Computed values

Calculations on Rb2CuInCl6 (R-3m) with r²SCAN+rVV10 yield a unit cell volume (hexagonal axes, 60 atoms) of 1544 Å³.
With r2SCAN, we obtain for Ba4SrIn5 (P4/mmm) a unit cell volume (10 atoms) of 381.8 Å³.
With r2SCAN, we obtain for CrTiVTe4 (Cm) a unit cell volume of 354.8 Å³ and a number of atoms in the cell of 14.
Calculations on AlB2-type ZrB2 with rev-vdW-DF2 yield a unit cell volume of 30.66 Å³ and a number of atoms in the cell of 3.
Calculations on ReF6 (R-3) with rVV10 yield a unit cell volume (hexagonal axes) of 292.0 Å³ and a number of formula units Z of 3.
With PBEsol, we obtain for Pb2Cd2SeTe3 (Pm) a unit cell volume of 267.5 Å³ and a number of formula units Z of 1.
With rigid-ion Morse (force field), we obtain for Ge3SiO8 (C2/m) a unit cell volume (24 atoms) of 219.3 Å³.
Calculations on Fe (Fm-3m) with PBE (remark: doubtful) yield a unit cell volume (4 atoms) of 42.75 Å³.
With PBEsol, we obtain for Ti3Ta2NbGe4 (Amm2) a unit cell volume (20 atoms) of 317.5 Å³.
With HSE06, we obtain for RbKCO3 (C2/c) a unit cell volume (Z = 4) of 407.0 Å³ and a volume per atom of 16.96 Å³.
With r2SCAN, we obtain for Ag5As (Cm) a unit cell volume of 211.4 Å³ and a number of formula units Z of 2.
With PET-OMat-S (machine-learned potential), we obtain for Ni2B (I4/mcm) a unit cell volume (Z = 4) of 104.8 Å³.